{"formula": "Ti2S", "sg": "P6_3/mmc, #194", "case": "constrained to the Hf2S lattice", "xc": "PBEsol+DMFT", "electronic heat capacity coefficient γ [mJ/(mol K²)]": 7.539}
{"formula": "Ti2VW", "sg": "F-43m, #216", "xc": "r2SCAN meta-GGA", "energy above hull [meV/atom]": 75, "cohesive energy [eV/atom]": 5.47, "states at Fermi level [per eV per atom]": 1.20, "unenhanced Sommerfeld coefficient [mJ/(mol K²)]": 11.36, "density [g/cm³]": 8.72, "formation energy with spin-orbit coupling [eV/atom]": 0.041}
{"formula": "Ti2Cr2C3N", "sg": "R-3m", "xc": "PBEsol+DMFT", "electronic heat capacity coefficient γ [mJ/(mol K²)]": 13.168}
{"formula": "ScRhAu", "sg": "P6_3/mmc, #194", "xc": "r2SCAN meta-GGA", "energy above hull [meV/atom]": 90, "cohesive energy [eV/atom]": 5.05, "states at Fermi level [per eV per atom]": 0.49, "unenhanced Sommerfeld coefficient [mJ/(mol K²)]": 3.48, "density [g/cm³]": 11.42, "formation energy with spin-orbit coupling [eV/atom]": -0.761}
{"formula": "amorphous Hf–Si–O–N (26.9 at.% Hf, 7.2 at.% Si, 61.3 at.% O and 4.6 at.% N)", "xc": "r²SCAN+rVV10", "remark": "a learned potential made the glass", "vibrational entropy at 300 K [k_B per atom]": 2.30, "zero-point energy [meV/atom]": 75.4}
{"formula": "YCrSb3", "sg": "Pbcm, #57", "xc": "r2SCAN meta-GGA", "energy above hull [meV/atom]": 72, "cohesive energy [eV/atom]": 3.60, "states at Fermi level [per eV per atom]": 0.39, "unenhanced Sommerfeld coefficient [mJ/(mol K²)]": 4.65, "density [g/cm³]": 6.90, "formation energy with spin-orbit coupling [eV/atom]": -0.547}
{"formula": "C4H6CaN6O8P2", "sg": "P2_1/c, #14", "xc": "r²SCAN+rVV10", "vibrational entropy (50 K) [J/(mol K)]": 40, "vibrational entropy (100 K) [J/(mol K)]": 113, "vibrational entropy (200 K) [J/(mol K)]": 240, "vibrational entropy (298 K) [J/(mol K)]": 351, "vibrational entropy (600 K) [J/(mol K)]": 629, "vibrational entropy (1000 K) [J/(mol K)]": 896}
{"formula": "ThPa3O8", "sg": "R-3m, #166", "xc": "r2SCAN meta-GGA", "energy above hull [meV/atom]": 14, "cohesive energy [eV/atom]": 7.89, "states at Fermi level [per eV per atom]": 0.44, "unenhanced Sommerfeld coefficient [mJ/(mol K²)]": 12.6, "density [g/cm³]": 10.49, "formation energy with spin-orbit coupling [eV/atom]": -3.924}
{"formula": "KNiNp2S4", "sg": "Cmcm, #63", "xc": "r2SCAN meta-GGA", "energy above hull [meV/atom]": 13, "cohesive energy [eV/atom]": 4.98, "states at Fermi level [per eV per atom]": 0.39, "unenhanced Sommerfeld coefficient [mJ/(mol K²)]": 7.36, "density [g/cm³]": 6.27, "formation energy with spin-orbit coupling [eV/atom]": -1.690}
{"formula": "Y3Rh", "sg": "Pnma", "xc": "r2SCAN meta-GGA", "energy above hull [meV/atom]": 0.0, "cohesive energy [eV/atom]": 4.97, "states at Fermi level [per eV per atom]": 0.91, "unenhanced Sommerfeld coefficient [mJ/(mol K²)]": 8.56, "density [g/cm³]": 5.63}
{"formula": "AgAu2", "sg": "Immm, #71", "xc": "r2SCAN meta-GGA", "energy above hull [meV/atom]": 4, "cohesive energy [eV/atom]": 3.30, "states at Fermi level [per eV per atom]": 0.25, "unenhanced Sommerfeld coefficient [mJ/(mol K²)]": 1.80, "density [g/cm³]": 15.93, "formation energy with spin-orbit coupling [eV/atom]": -0.059}
{"formula": "HfNbRh6", "sg": "P-6m2, #187", "xc": "r2SCAN meta-GGA", "energy above hull [meV/atom]": 41, "cohesive energy [eV/atom]": 6.33, "states at Fermi level [per eV per atom]": 0.85, "unenhanced Sommerfeld coefficient [mJ/(mol K²)]": 15.92, "density [g/cm³]": 12.5, "formation energy with spin-orbit coupling [eV/atom]": -0.647}
{"formula": "amorphous Si50N35H15 at 2.273 g/cm³", "xc": "r²SCAN+rVV10", "remark": "a learned potential made the glass", "vibrational entropy at 300 K [k_B per atom]": 1.48, "zero-point energy [meV/atom]": 114}
{"formula": "TaPd", "sg": "P4/nmm, #129", "xc": "r2SCAN meta-GGA", "lowest optical phonon at the zone centre (negative if imaginary) [cm⁻¹]": 132.2, "mean linear thermal expansion coefficient at 300 K [10⁻⁶/K]": 7.296, "mean Grüneisen parameter at 300 K": 1.966, "heat capacity at constant pressure at 300 K [J/(mol K)]": 49.34, "entropy at 298.15 K [J/(mol K)]": 74.66}
{"formula": "Ti2GeN", "sg": "R-3m, #166", "xc": "r2SCAN meta-GGA", "energy above hull [meV/atom]": 107, "cohesive energy [eV/atom]": 5.72, "states at Fermi level [per eV per atom]": 0.55, "unenhanced Sommerfeld coefficient [mJ/(mol K²)]": 5.20, "density [g/cm³]": 5.85}
{"formula": "Li4HgNiO3", "sg": "P4/mmm, #123", "case": "double counting: following, bands: pbesol, kelvin: 600", "xc": "PBEsol+DMFT at 600 K", "magnetic ions' share of the states at the poorer edge of the gap by DMFT, taken as 0 if there is no gap or a wide band sets it [%]": 0.00, "electronic heat capacity coefficient by DMFT [mJ/(mol K²)]": 1.8}